Q: What does r2SCAN meta-GGA give for La2MgIr2 in C2/c?
A: The cell volume V is 467.4 Å³, the number of atoms in the cell is 20 and the volume per atom is 23.37 Å³.

Task: estimate the DFT-LDA result for Au5Ag in No. 123.
Answer: cell volume V 99.30 Å³ and number of formula units Z 1

Q: What does PBE0 give for NaLa(CO3)2 in Pmc21?
A: The cell volume V (20 atoms) is 260.8 Å³ and the volume per atom is 13.04 Å³.

Task: estimate the DFT (PBE) result for W6C5 in No. 12.
Answer: cell volume V 244.7 Å³ and number of formula units Z 2

Task: estimate the DFT (PBEsol) result for Ba2CoKN in No. 123.
Answer: cell volume V 127.7 Å³ and number of formula units Z 1

Task: estimate the HSE06 hybrid DFT result for WO3 in P63/m.
Answer: cell volume V (24 atoms) 373.7 Å³

Q: What does HSE06 hybrid DFT give for Ga3NAs2 in No. 156?
A: The cell volume V (6 atoms) is 113.2 Å³.

Task: estimate the r2SCAN meta-GGA result for cubic perovskite strontium tin oxide.
Answer: cell volume V (5 atoms) 67.28 Å³ and volume per atom 13.46 Å³

Task: estimate the HSE06+D3(BJ) result for TaNbCSe2 in No. 12.
Answer: cell volume V (Z = 4) 323.8 Å³

Task: estimate the r2SCAN meta-GGA result for BaSc2Te4 in No. 63.
Answer: cell volume V 909.2 Å³, number of atoms in the cell 28 and volume per atom 32.47 Å³

Task: estimate the DFT (PBEsol) result for chalcopyrite copper gallium ditelluride.
Answer: cell volume V 428.8 Å³ and number of atoms in the cell 16

Q: What does GFN1-xTB (tight binding) give for 3R-tungsten disulphide in No. 160 (remark: doubtful: it relaxed to a cell whose proportions differ from the given one's by over 8%)?
A: The cell volume V (hexagonal axes) is 152.5 Å³ and the number of atoms in the cell is 9.

Task: estimate the r2SCAN meta-GGA result for TiNi15Zn4 in No. 123.
Answer: cell volume V 221.8 Å³ and number of formula units Z 1

Q: What does SevenNet-l3i5+D3(BJ) (machine-learned potential) give for CBrN in Pmmn?
A: The cell volume V is 128.0 Å³, the number of atoms in the cell is 6 and the volume per atom is 21.33 Å³.

Q: What does DFT-LDA give for SrClI in No. 156?
A: The cell volume V is 99.71 Å³ and the number of formula units Z is 1.

Q: What does r2SCAN meta-GGA give for Zr4Ni2Al5 in No. 10?
A: The cell volume V is 195.1 Å³ and the number of formula units Z is 1.

Task: estimate the DFT (PBE) result for B2 iron rhodium in No. 221.
Answer: cell volume V 27.23 Å³ and number of atoms in the cell 2

Task: estimate the r2SCAN meta-GGA result for La2CrMoO8 in No. 5 (remark: doubtful).
Answer: cell volume V (24 atoms) 328.8 Å³

Task: estimate the PBE+D3(BJ) result for Mo3VS8 in No. 25.
Answer: cell volume V 203.8 Å³, number of formula units Z 1 and volume per atom 16.98 Å³

Task: estimate the PET-OMAD-S (machine-learned potential) result for Hf3Zr2RuN6 in No. 156.
Answer: cell volume V (Z = 1) 137.0 Å³

Q: What does DFT (PBEsol) give for Mo6SnS8 in R-3?
A: The cell volume V (hexagonal axes) is 807.1 Å³ and the number of formula units Z is 3.

Q: What does r2SCAN+rVV10 give for YMg3As3 in R3m?
A: The cell volume V (hexagonal axes) is 499.4 Å³ and the number of formula units Z is 3.

Task: estimate the DFT (PBEsol) result for Ti7Te in No. 225.
Answer: cell volume V (Z = 4) 537.1 Å³

Task: estimate the SevenNet-0 (machine-learned potential) result for ZrSiC2 in No. 156.
Answer: cell volume V 159.7 Å³ and number of formula units Z 3

Q: What does r2SCAN meta-GGA give for Rb3Na2I5 in Immm?
A: The cell volume V is 836.5 Å³, the number of formula units Z is 2 and the volume per atom is 41.83 Å³.

Task: estimate the r2SCAN meta-GGA result for Ba2Mg6Al in No. 12.
Answer: cell volume V (Z = 2) 534.8 Å³

Q: What does r2SCAN+rVV10 give for K2NaAlAs2 in No. 72?
A: The cell volume V (Z = 4) is 638.4 Å³.

Q: What does DFT (PBEsol) give for In2Al2S3Se in No. 6?
A: The cell volume V is 177.4 Å³, the number of formula units Z is 1 and the volume per atom is 22.17 Å³.

Task: estimate the PBE+D3(BJ) result for V2WMoS8 in No. 187.
Answer: cell volume V 202.9 Å³, number of formula units Z 1 and volume per atom 16.91 Å³

Task: estimate the r2SCAN meta-GGA result for Ga2PBi in P3m1.
Answer: cell volume V (Z = 1) 103.0 Å³

Task: estimate the r2SCAN+rVV10 result for sodium orthothioborate in No. 15.
Answer: cell volume V 559.4 Å³, number of atoms in the cell 28 and volume per atom 19.98 Å³

Task: estimate the PET-OMAD-S (machine-learned potential) result for cinnabar-type mercuric telluride.
Answer: cell volume V 179.2 Å³ and number of atoms in the cell 6